Computed values

Task: estimate the DFT-r2SCAN result for Ni5CuSb2 (I4/mmm).
Answer: V/N 12.8 A^3/atom

Q: What does vdW-DF3-opt2 give for the Hf-Ti-Mo-Pd compound HfTiMoPd (#99)?
A: The V/N is 16.6 A^3/atom.

Q: What does DFT (LDA) give for the lithium rhenium chloride Li2ReCl6 (#162) (remark: not the ground state)?
A: The V/N is 19.5 A^3/atom.

Q: What does DFT-r2SCAN give for the potassium manganese selenide KMn4Se8 (#166)?
A: The V/N is 23.6 A^3/atom.